Simulation summary

Crystal	Symmetry	Case	Method	Thermopower at 600 K for a doping level of 1e+18 cm⁻³ [μV/K]	Thermopower at 600 K for a doping level of 1e+19 cm⁻³ [μV/K]	Thermopower at 600 K for a doping level of 1e+20 cm⁻³ [μV/K]
monoclinic RbBe2F5	C2, #5	electron carriers	HSE06 + spin-orbit coupling	-514	-318	-139